## Au₂MgCa [P4/mmm, tetragonal], strained +3.6% in shear between [100] and [001]
r2SCAN+SOC results
computed band gap: 0.00 eV

## Pt₄Zr₃As₄ [I4̄2m, tetragonal], constrained to the Zr₃Pt₄Sb₄ lattice
PET-OMat-S (machine-learned potential) results
shear modulus (Hill average): 30.54 GPa
Young's modulus (Hill average): 80.26 GPa
elastic constant C11: 98.13 GPa
elastic constant C12: 55.80 GPa
elastic constant C13: 60.41 GPa
elastic constant C33: 97.20 GPa

## KRbTe [P4/nmm, tetragonal]
TASK results
mean electron effective mass: 0.35 electron masses

## AlGa₃NSb₃ [R3m, rhombohedral]
PET-MAD-S 1.6 (machine-learned potential) results
formation energy: 0.05 eV per atom

## Co₂YB₂ [I4/mmm, tetragonal]
r2SCAN meta-GGA results
percent change of axes for 1 percent of volume (a): 0.23
percent change of axes for 1 percent of volume (c): 0.53

## Rh₆VTa [P4/mmm, tetragonal]
r2SCAN meta-GGA results
shear modulus: 166 GPa
Young's modulus: 416 GPa
Poisson ratio: 0.26
density: 12.6 g/cm³
hydrostatic bulk modulus: 283 GPa
universal anisotropy index: 0.34

## Ga₄Mg₂Ca [C2/c, monoclinic]
r2SCAN meta-GGA results
volume: 20.8 Å³ per atom

## SrY2O4 [Cmcm], Zr on Y's site
r2SCAN with HSE06 band edges results
remark: further charges may be stable
emission width at 300 K (hole capture at charge 0): 0.61 eV

## GaCdON [Pca2₁, orthorhombic], vacancy on the gallium sublattice
HSE06 hybrid DFT results
transition level above valence band (+3/+1): 1.17 eV
transition level below conduction band (+3/+1): 0.49 eV
transition level above valence band (+1/0): 1.63 eV
transition level below conduction band (+1/0): 0.02 eV

## Ta5Pt [Cmmm]
WC results
formation energy: -0.24 eV per atom

## Ni₂₀V₃P₆ [Fm3̄m, cubic]
r2SCAN meta-GGA results
computed band gap: 0.00 eV

## ThAc₂LaP₄ [P2/m, monoclinic]
r2SCAN+rVV10 results
volume: 28.4 Å³ per atom

## Al₇Fe₂MgLa [Pbam, orthorhombic]
r2SCAN meta-GGA results
elastic constant (C11): 159 GPa
elastic constant (C12): 39.7 GPa
elastic constant (C13): 50.7 GPa
elastic constant (C22): 166 GPa
elastic constant (C23): 62.1 GPa
elastic constant (C33): 154 GPa

## BiScF6 [R-3]
PET-MAD-S 1.6 (machine-learned potential) results
volume: 19.7 Å³ per atom

## Re2Si [Pbam]
r2SCAN meta-GGA results
computed band gap: 0.00 eV

## In₆P₂As₃Sb [P3m1, trigonal]
DFT (PBEsol) results
remark: metallic, and in good metals electrons carry most of the heat; the lattice part leaves out scattering by electrons, so may be too high
lowest optical phonon at the zone centre (negative if imaginary): 25.31 cm⁻¹
mean lattice thermal conductivity at 300 K: 9.147 W/(m K)
lattice thermal conductivity across the c axis at 300 K: 10.32 W/(m K)
mean lattice thermal conductivity at 300 K with a single isotope of each element: 9.166 W/(m K)

## NbLa₂BaN₄ [Cmcm, orthorhombic]
r2SCAN meta-GGA results
reflectance (450 nm): 25 %
reflectance (550 nm): 19 %
reflectance (633 nm): 13 %
reflectance (650 nm): 12 %

## GaIn₂Pd₂ [P3̄m1, trigonal], (022̄1) facet
r2SCAN meta-GGA results
surface energy: 1.06 J/m²

## Ba₂GeSe₂S₂ [P2₁/m, monoclinic]
r2SCAN and r2SCAN+rVV10 results
static dielectric constant: 11.4

## Ga₃InP₃Sb [P3m1, trigonal], +1.6% (112̄0) biaxial strain
HSEsol+SOC results
remark: doubtful: so small a gap may close between the k-points
computed band gap: 0.10 eV

## CuTiZr [P4/mmm, tetragonal]
SevenNet-l3i5 (machine-learned potential) results
remark: without LO-TO splitting
highest zone-center phonon frequency: 220 cm⁻¹

## PdY₆Si₂ [P6̄2m, hexagonal]
r2SCAN meta-GGA results
absorption of a small sphere in water (400 to 700 nm): 17 μm²/μm³
absorption of a small sphere in water (700 to 1350 nm): 7.3 μm²/μm³

## VTaLa₂O₈ [I4̄m2, tetragonal]
SCAN results
remark: doubtful
hole mass (harmonic mean over directions): 4.678 m_e

## BaLa2S4 [Cmcm]
r2SCAN+rVV10 results
electron mass (along a): 0.41 m_e
electron mass (along b): 0.74 m_e
electron mass (along c): 1.4 m_e

## CaNi3(CO3)4 [R32]
Boltzmann equation in the hybrid HSE06 results
remark: without scattering by spins
ratio of the best direction's lattice thermal conductivity to the worst's at 300 K by the Boltzmann equation in HSE06: 1.30
lattice thermal conductivity in its worst direction at 300 K by the Boltzmann equation in HSE06: 3.13 W/(m K)
mean lattice thermal conductivity in HSE06 at 300 K: 3.45 W/(m K)

## Bi₂LaLi₃ [P3̄m1, trigonal]
r2SCAN meta-GGA results
electron density of states mass: 0.96 m_e
effective density of conduction states at 300 K: 2.4e+19 per cm³
distance to the next conduction band: 1.00 eV
hole mass: 0.35 m_e
hole density of states mass: 1.1 m_e
effective density of valence states at 300 K: 2.7e+19 per cm³

## Au₂CdGeS₄ [Pna2₁, orthorhombic]
G0W0 with spin-orbit coupling results
computed band gap: 3.05 eV

## MoW₃Se₃Te₅ [Cm, monoclinic], neutral vacancy on the tellurium sublattice (site 2 of 5), vs. pure elements, 24 atoms/cell
optB86b-vdW results
remark: doubtful: it includes the strain energy of another functional's geometry
formation energy: 2.68 eV

## Sr₂SbH [P4/nmm, tetragonal], calculated at 600 K
r2SCAN+rVV10 results
lattice thermal conductivity: 1.8 W/(m K)
isotopically pure lattice thermal conductivity: 1.8 W/(m K)
lattice thermal conductivity in 100 nm grains: 1.6 W/(m K)
lattice thermal diffusivity: 1.3 mm²/s
isochoric heat capacity: 1.43 MJ/(m³ K)
heat capacity weighted anharmonic linewidth percent of frequency: 5.4

## Zn₂SiO₄ [Pnma, orthorhombic]
r2SCAN meta-GGA results
remark: elastically unstable
density: 5.02 g/cm³
experiment: Zn2SiO4 (willemite, R-3): density = 4 g/cm³

## SnZnBa [P6₃/mmc, hexagonal]
r2SCAN meta-GGA results
unscreened plasma energy of free electrons: 1.57 eV
least unscreened plasma energy over polarisations: 0.91 eV
lowest plasmon: 10.20 eV
plasmonic quality −ε1/ε2 at 633 nm: 0.19
sunlight absorbed by an opaque piece: 55 %
daylight through a 10 nm film: 42 %

## MgBeF4 [I41/amd]
r2SCAN+U, scaled to measurement results
energy of Mn²⁺'s emission from r2SCAN+U: 2.34 eV